Computed values

r²SCAN run on Hf6Al2N [Fm-3m] finished: DOS(E_F) (with SOC) = 0.89 per eV per atom, cohesive energy with SOC = 5.94 eV/atom
r²SCAN+rVV10 run on PtY2Se [R3m] finished: DOS(E_F) (with SOC) = 0.31 per eV per atom
r²SCAN run on Sc3OsZn2 [Cmmm] finished: DOS(E_F) (with SOC) = 0.39 per eV per atom, cohesive energy with SOC = 4.27 eV/atom
r²SCAN+rVV10 run on Ta3MoS8 [Cm] finished: DOS(E_F) (with SOC) = 0.27 per eV per atom
r²SCAN run on Rh5PtTe8 [F-43m] finished: DOS(E_F) (with SOC) = 0.51 per eV per atom
r²SCAN run on Sc4IrCu3 [R-3m] finished: DOS(E_F) (with SOC) = 0.68 per eV per atom, cohesive energy with SOC = 4.77 eV/atom
r²SCAN+rVV10 run on RhNi2Te3 [P21/m] finished: DOS(E_F) (with SOC) = 0.68 per eV per atom
r²SCAN run on Pd15PtSn4 [P4/mmm] finished: DOS(E_F) (with SOC) = 0.42 per eV per atom
r²SCAN run on CuPdTa3 [I4mm] finished: DOS(E_F) (with SOC) = 0.57 per eV per atom
r²SCAN run on ZnIr4Y5 [P4/mmm] finished: DOS(E_F) (with SOC) = 0.32 per eV per atom, cohesive energy with SOC = 5.51 eV/atom
r²SCAN run on Mn8Ta3Ti [P3m1] finished: DOS(E_F) (with SOC) = 0.74 per eV per atom, cohesive energy with SOC = 4.52 eV/atom
r²SCAN run on SnGaRu2La2 [Cm] finished: DOS(E_F) (with SOC) = 0.69 per eV per atom
r²SCAN run on BiPd12Mn3 [P4/mmm] finished: DOS(E_F) (with SOC) = 0.61 per eV per atom
r²SCAN run on Sr3MgIr8 [R3m] finished: DOS(E_F) (with SOC) = 0.97 per eV per atom
r²SCAN run on Sn2Rh5La [Immm] finished: DOS(E_F) (with SOC) = 0.69 per eV per atom
r²SCAN run on Sn3Ti5S [P63/mcm] finished: DOS(E_F) (with SOC) = 0.61 per eV per atom
r²SCAN run on Sn4Au2Pt [C2/m] finished: DOS(E_F) (with SOC) = 0.40 per eV per atom
r²SCAN run on SnAl4Y [F-43m] finished: DOS(E_F) (with SOC) = 0.56 per eV per atom
r²SCAN+rVV10 run on Ta2CTe2 [R-3m] finished: DOS(E_F) (with SOC) = 0.22 per eV per atom
r²SCAN run on SnInSr [P63/mmc] finished: DOS(E_F) (with SOC) = 0.12 per eV per atom
r²SCAN run on ReGa4 [Im-3m] finished: DOS(E_F) (with SOC) = 0.37 per eV per atom
r²SCAN run on Al6PtCo5 [Cmmm] finished: DOS(E_F) (with SOC) = 0.22 per eV per atom, cohesive energy with SOC = 4.78 eV/atom
r²SCAN run on Pt2RuNi [I4/mmm] finished: DOS(E_F) (with SOC) = 1.03 per eV per atom, cohesive energy with SOC = 5.25 eV/atom
r²SCAN run on Pt5Pd2Zr [I4/mmm] finished: DOS(E_F) (with SOC) = 1.03 per eV per atom